Calculated properties

r2SCAN meta-GGA predicts that Bi2O2S (P-3m1) has a band-gap shift per unit pressure of 0.9 meV/GPa, a calculated ∂E<sub>g</sub>/∂(ln V) of -0.09 eV, a calculated hydrostatic deformation potential of the lowest direct gap (dE/d ln V) of -0.82 eV and a bulk modulus B of 105 GPa.